Simulation summary

- Sr2ClF3 (No. 224): DFT (r2SCAN) (remark: doubtful: it includes the strain energy of another functional's geometry) energy relative to the composition-weighted average of SrF2 and SrCl2 in their Fm-3m forms 209.6 meV atom⁻¹